Calculated properties

| Formula | Symmetry | Functional | Result |
|---|---|---|---|
| YInO3 | Pna2_1 | r2SCAN meta-GGA | calculated density 6.428 g cm⁻³; mean nearest-neighbor separation 2.165 angstrom; unit-cell parameter a 5.803 angstrom; lattice parameter b 5.561 angstrom; cell length c 8.061 angstrom; average Y-site bond length (6 nearest neighbors) 2.334 angstrom |
| CsCl-type FeAl | - | PBEsol+DMFT | highest long-lived on-site d-electron moment in the paramagnetic (PM) phase 0.552 Bohr magnetons; max. d-shell μ_inst 1.719 Bohr magnetons |